Formula & Symmetry & Theory & Result \\
\hline
Bi6GeTe10 & #166 & r²SCAN+rVV10 & highest longitudinal phonon frequency at gamma 152 cm-1; mean phonon frequency 83 cm-1; Debye temperature of the mean phonon frequency 160 K; isochoric specific heat at 298 K 0.160 J/(g K) \\
AuInTe2 & #115 & r²SCAN+rVV10 & shear modulus 14.4 GPa; Young's modulus 39.4 GPa; Poisson ratio 0.37; density 7.18 g/cm³; hydrostatic bulk modulus 50.3 GPa; universal anisotropy index 0.97 \\
Ti2Cu3Al3 & #47 & r2SCAN & plasma frequency 3.35 eV; rms Fermi velocity 3.09 ×10⁵ m/s; resistivity times mean free path 14.5 ×10⁻¹⁶ Ω m²; lowest plasma frequency 2.78 eV; highest plasma frequency 3.64 eV; resistivity times mean free path along best axis 12.1 ×10⁻¹⁶ Ω m² \\
Sc5Ni2Ru & #140 & r2SCAN & states at the Fermi level per eV per atom of its element (Sc 3d) 0.82; states at the Fermi level per eV per atom of its element (Ni 3d) 0.41; states at the Fermi level per eV per atom of its element (Ru 4d) 0.18 \\